Simulation summary

Task: estimate the DFT-r2SCAN result for the B interstitial (Bᵢ) in Pt₅Al₃ [#55].
Answer: B binding energy (one added atom) -2.00 eV, lattice volume expansion due to a single boron interstitial 13.3 Å^3 and net spin moment change of the simulation cell after inserting one boron atom 0.00 μB